Calculated properties

According to r²SCAN, orthorhombic Sr₂Au₃Al in Fmmm has a conventional cell volume of 1234 Å³ and a number of atoms in the cell of 48.

At the r²SCAN level, BaGdMo2N5 in P4/mmm shows a unit-cell volume (Z = 1) of 120.6 Å³ and a volume per atom of 13.40 Å³.

At the LDA level, Ra7Ba25O32 in Pm-3m shows a unit-cell volume (64 atoms) of 1314 Å³.

At the OFR2 level, tetragonal TiCoAl₅ in P4/mmm shows a unit cell volume of 104.6 Å³ and a number of formula units Z of 1.

According to r²SCAN, orthorhombic Cs₂ZnPb in Cmcm has a volume of the conventional unit cell of 724.6 Å³ and a number of formula units Z of 4.

At the HSE12s level, tetragonal LuZrZnCd in I4/mmm shows a unit cell volume (16 atoms) of 348.7 Å³ and a volume per atom of 21.79 Å³.

According to LAK, trigonal BaRhO₆I in P312 has a unit cell volume of 140.4 Å³, a number of formula units Z of 1 and a volume per atom of 15.60 Å³.

At the r2SCAN+rVV10 level, monoclinic ThI₃F in C2/m shows a unit-cell volume (20 atoms) of 753.8 Å³ and a volume per atom of 37.69 Å³.